Simulation summary

1. orthorhombic CsIn3F10 (space group Pmma): r2SCAN meta-GGA electronic permittivity 2.33, refractive index 1.52, birefringence 0.020, reflectance below the gap 0.043, electronic polarisability 15.8 Å³ per formula unit, highest polar longitudinal frequency 591 cm-1
2. orthorhombic CdZnTeSe (space group I2_12_12_1): r2SCAN and r2SCAN+rVV10 electronic permittivity 7.19, ionic permittivity 3.16, refractive index 2.68, birefringence 0.029, reflectance below the gap 0.209, electronic polarisability 18.1 Å³ per formula unit